r2SCAN+D3(BJ) run on InSbS4 [P2/m] finished: volume of the conventional unit cell (Z = 1) = 137.7 Å³
PET-OMat-S (machine-learned potential) run on Cr2Ru3Ir3 [Fmmm] finished: volume of the conventional unit cell (Z = 4) = 436.5 Å³
PBEsol run on C5Ge4Si3 [P3m1] finished: volume of the conventional unit cell (12 atoms) = 151.0 Å³
GAM run on Pt8Ni2ZnHg [I4/mmm] finished: volume of the conventional unit cell = 369.2 Å³, number of formula units Z = 2
PET-OMAD-S (machine-learned potential) run on alpha-WO3 [P4/nmm] finished: volume of the conventional unit cell = 111.3 Å³, number of formula units Z = 2
PBE run on HfZrTi2O8 [I-4m2] finished: volume of the conventional unit cell = 298.7 Å³, number of atoms in the cell = 24
PBEsol run on Cu3RhAl4 [Im-3m] finished: volume of the conventional unit cell (16 atoms) = 207.1 Å³, volume per atom = 12.94 Å³
PBEsol run on Pt2Pd3Ge2V3 [P3m1] finished: volume of the conventional unit cell (Z = 1) = 166.2 Å³
TM run on Zr2FeN [P63/mmc] finished: volume of the conventional unit cell = 117.4 Å³, number of atoms in the cell = 8
r2SCAN-L run on AlNbO4 [F-43m] finished: volume of the conventional unit cell (24 atoms) = 567.3 Å³
vdW-DF run on Cs2MgSi [Cmcm] finished: volume of the conventional unit cell = 711.7 Å³, number of atoms in the cell = 16
r²SCAN run on Cs3LiSr6Si16 [I-42d] finished: volume of the conventional unit cell = 3068 Å³, number of atoms in the cell = 104, volume per atom = 29.50 Å³